{"formula": "(001)-oriented Ni2Si(P2O7)2 surface", "sg": "#15", "case": "O termination above O and P, from the bulk band edges", "xc": "DFT-HSE06", "surface ionization energy [eV]": 10.43}
{"formula": "(010)-oriented Si5CGe4 surface", "sg": "#8", "case": "7.5 Å film", "xc": "DFT-HSE06", "surface ionization energy [eV]": 4.62}
{"formula": "(01-12)-oriented Cs2KVF6 surface", "sg": "#166", "case": "F termination above 2 Cs, from the bulk band edges", "xc": "r2SCAN+U", "surface ionization energy [eV]": 3.78}
{"formula": "Mg2Ga2S5", "case": "2D form", "xc": "r2SCAN+D3(BJ)", "ionization potential [eV]": 5.74}
{"formula": "(101)-oriented In3SbS6 surface", "sg": "#11", "case": "half a plane of Sb termination above 3 S, from the bulk band edges", "xc": "r2SCAN+rVV10", "surface ionization energy [eV]": 5.83}
{"formula": "HfSnPtS6", "sg": "#149", "case": "2D form, 1 layer", "xc": "optB88-vdW", "surface ionization energy [eV]": 6.60}
{"formula": "(01-15)-oriented AuGaO2 surface", "sg": "#166", "case": "half a plane of Au termination above O, from the bulk band edges", "xc": "DFT-r2SCAN", "surface ionization energy [eV]": 5.17}
{"formula": "(201)-oriented Nb4O5 surface", "sg": "#137", "xc": "DFT-r2SCAN", "surface ionization energy [eV]": 3.91}
{"formula": "(001)-oriented Sr6Bi2AsP surface", "sg": "#14", "case": "half a plane of Sr2Bi2 termination above 2 Sr, from the bulk band edges", "xc": "DFT-HSE06", "surface ionization energy [eV]": 3.92}
{"formula": "elpasolite Rb2NaYF6", "sg": "Fm-3m", "case": "(111) surface, ending in half a plane of Na over RbF3, from the bulk band edges", "xc": "DFT-HSE06", "surface ionization energy [eV]": 8.07}
{"formula": "(11-20)-oriented Sr2Au2PAs surface", "sg": "#187", "case": "4.4 Å film", "xc": "DFT-PBEsol", "surface ionization energy [eV]": 3.66}
{"formula": "(001)-oriented scheelite-type caesium pertechnetate surface", "case": "10.4 Å film", "xc": "DFT-HSE06", "surface ionization energy [eV]": 8.51}